formula  space group  theory  result
Mn4Li8O11  #1  r²SCAN+U  avg. Bader charge (Li) 0.90 e; avg. Bader charge (Mn) 1.82 e; avg. Bader charge (O) -1.32 e
Sc3NiRh2Sn3  P-62m  r²SCAN  avg. Bader charge (Sc) 1.56 e; avg. Bader charge (Ni) -0.81 e; avg. Bader charge (Rh) -1.52 e; avg. Bader charge (Sn) -0.28 e
MnNbHf  #107  r²SCAN  avg. Bader charge (Hf) 0.89 e; avg. Bader charge (Nb) 0.06 e; avg. Bader charge (Mn) -0.95 e
MgAgF3  #62  r²SCAN  avg. Bader charge (Ag) 0.79 e; avg. Bader charge (Mg) 1.79 e; avg. Bader charge (F) -0.86 e